Calculated properties

According to r2SCAN meta-GGA, Cu₂AlS₃ in Cc, #9 has a total magnetic moment per atom of 0.00 μB per atom.
At the r2SCAN+rVV10 level, KCoUTe₃ in Cmcm, #63 shows a total magnetic moment per atom of 0.00 μB per atom.